## SnTiCa4Ge4F30 in R-3
DFT-r2SCAN results
magnetic moment: 0.00 μB per formula unit

## HfTi<sub>2</sub>RuO<sub>8</sub> in Pm, #6
DFT-r2SCAN results
remark: another spin order may be lower
magnetic moment: 2.00 μB per formula unit

## Hf3WFe8 in P3m1
DFT-PBEsol results
remark: another spin order may be lower
net magnetic moment: 11.06 μB/formula unit

## SmS in Fm-3m
HSE03 results
remark: other calculations of this phase find no net moment
magnetic moment: 5.97 μB per formula unit

## Ca2NiHg in Fm-3m
DFT-r2SCAN results
net magnetic moment: 0.00 μB/formula unit

## TaMn<sub>5</sub>Al<sub>4</sub> in P4/mmm, #123
DFT-r2SCAN results
remark: other calculations of this phase find no net moment
net magnetic moment: 14.57 μB per formula unit

## Mn<sub>3</sub>Ni in P-4m2, #115
DFT-PBEsol results
magnetic moment per formula unit: 0.00 μB

## KMn<sub>2</sub>F<sub>6</sub> in Ima2, #46
r2SCAN+U results
magnetic moment: 9.0 μB/formula unit

## CaRh<sub>6</sub>Si<sub>3</sub>As in P-6m2, #187
DFT-r2SCAN results
magnetic moment: 0.00 μB per formula unit

## VZr<sub>3</sub>Se<sub>5</sub>Te<sub>3</sub> in P3m1, #156
HSE03 results
remark: another spin order may be lower
total magnetic moment: 1.50 μB/formula unit

## BiFePtO<sub>6</sub> in P-31c, #163
r2SCAN+U results
net magnetic moment: 0.00 μB per formula unit

## SrNi6B4 in P-3m1
DFT-PBE results
total spin moment: 0.00 μB per formula unit

## KMnF3 in I4/mcm
DFT (LDA) results
remark: not the ground state
magnetic moment: 5.0 μB/formula unit

## Mo<sub>2</sub>SeS<sub>3</sub> in P3m1, #156
r2SCAN+rVV10 results
magnetic moment: 0.00 μB per formula unit

## TiCu3 in Pm-3m
r2SCAN+rVV10 results
total magnetic moment per formula unit: 1.72 μB

## Sn<sub>2</sub>C<sub>3</sub>Cl<sub>4</sub> in P-3m1, #164
r2SCAN+rVV10 results
total magnetic moment per formula unit: 0.00 μB